Computed values

r²SCAN run on ternary skutterudite Ge3Ir2S3 [R-3] finished: high-frequency dielectric constant ε_∞ used in the polaron model = 12.06, static relative permittivity ε_s entering the polaron model = 16.9
perturbation theory for the dielectric response (r2SCAN) run on orthorhombic Li2CdTeI2 [Imm2] finished: high-frequency dielectric constant ε_∞ used in the polaron model = 4.16